Nb6MoRu (R-3m), spin-orbit: if heavy by r2SCAN => phonon-limited resistivity at room temperature along the most conductive direction (r2SCAN, with any spin-orbit correction) 10.30 micro-ohm cm, ratio of worst-direction to best-direction resistivity in r2SCAN, after any SOC correction 1.03, ρph(77 K) from Ziman's formula (r2SCAN, with any SOC correction) 1.37 micro-ohm cm, d ln ρe-ph/dT at room temperature (r2SCAN, SOC-corrected where applicable) 0.371 % per K, electron Drude lifetime τD at room temperature from r2SCAN, with spin–orbit correction if any 9.7 fs, r2SCAN plasma frequency 6.91 eV